compound; space group; case; theory; result
calcite-type indium borate; -; -; r²SCAN; "mass density 5.50 g/cc; E_hull (compound itself excluded from the hull) -90 meV per atom; crystal binding energy relative to isolated atoms 5.71 eV atom⁻¹"
SnSr4O6; R-3c, no. 167; at T = 300 K; r²SCAN; "cubic-to-harmonic force ratio in percent at classical thermal displacements 17; Γ_4ph as a percentage of Γ_total for heat-carrying phonons 8; percentage of κ_lat carried by phonon coherences 13"
GaInNAs; Pmc21, no. 26; C on the N site (C(N)), 1 out of 8; r²SCAN; "lattice parameter a 3.758 angstrom; lattice parameter b 6.620 angstrom; c-axis length 6.028 angstrom; average bond length at the dopant site (4 nearest neighbors) 2.086 angstrom; atomic volume change ΔΩ/Ω_0 0.386 %"
ZnB4N4; P-3m1; -; r²SCAN+rVV10, for the best-conducting or the mean polarisation; "photon energy at which the imaginary part of the interband dielectric function reaches 1 (highest-conductivity polarization or polarization average) 2.11 eV; E_pl of the lowest plasmon mode (best-conducting or average polarization) 1.60 eV"